* LaNbS4 in I41/a: MACE-MPA-0 (machine-learned potential) cell volume V (24 atoms) 592.7 Å³
* ordered Sc$_{0.125}$In$_{0.375}$Ga$_{0.5}$N in P1: PET-MAD-S 1.6 (machine-learned potential) volume of the unit cell (16 atoms) 212.0 Å³